Simulation summary

Task: estimate the DFT (r2SCAN) result for KPtF6 (R-3m).
Answer: minimum Pt–F interatomic distance 1.90 Å and minimum K–F interatomic distance 2.81 Å

Task: estimate the DFT (r2SCAN) result for AlFeS7Sm3 (P63, #173).
Answer: compression modulus 66 GPa